Calculations on IOTh (space group R-3m, #166) with r2SCAN+rVV10 yield an interstitial electron count per f.u. of 0.08.
With r2SCAN, we obtain for Sr6InSi2 (space group Immm) an interstitial electron count per f.u. of 0.64.